Simulation summary

[PBEsol, Reuss's bound at 300 K] CaAl2ThO6 in Pmn21: PBEsol Reuss bulk modulus KR at room temperature = 177.6 GPa
[PBEsol, Reuss's bound at 300 K] PaRhSn in F-43m: PBEsol Reuss bulk modulus KR at room temperature = 131.8 GPa
[PBEsol, Reuss's bound at 300 K] ordered In0.25Al0.75 in Pm-3m: PBEsol Reuss bulk modulus KR at room temperature = 58 GPa
[PBEsol, Reuss's bound at 300 K] MgTi3N4 in R-3m: PBEsol Reuss bulk modulus KR at room temperature = 239 GPa